Simulation summary

PtSnSe4 (P2/m) by r2SCAN+rVV10 → conventional cell volume (Z = 1) 142.5 Å³
theta-aluminum trifluoride by DFT (r2SCAN) → conventional cell volume 747.5 Å³, number of formula units Z 16
ErPd2In (Fm-3m) by DFT (r2SCAN) → conventional cell volume 302.5 Å³, number of formula units Z 4, volume per atom 18.91 Å³
C15 LuFe2 by BEEF-vdW → conventional cell volume 376.6 Å³, number of formula units Z 8
K6BeMoO4F6 (#160) by DFT (r2SCAN) → conventional cell volume (hexagonal axes, 54 atoms) 920.7 Å³
BaBi2O4 (#1) by DFT (r2SCAN) → conventional cell volume 260.7 Å³, number of atoms in the cell 14
LiBaCl3 (#221) by DFT (PBEsol) → conventional cell volume 109.9 Å³, number of atoms in the cell 5
MgHgPb2P4 (#82) by DFT (PBEsol) → conventional cell volume 421.6 Å³, number of formula units Z 2
GdAlWO6 (P312) by r2SCAN+U → conventional cell volume 108.3 Å³, number of formula units Z 1, volume per atom 12.03 Å³
Cu3MoO6 (P-1) by DFT (r2SCAN) → conventional cell volume (20 atoms) 233.6 Å³
Mg14AlBi (P-6m2) by DFT (r2SCAN) → conventional cell volume (Z = 1) 360.0 Å³
SrHfO3 (Pnma) by r2SCAN+D4 → conventional cell volume (Z = 4) 271.6 Å³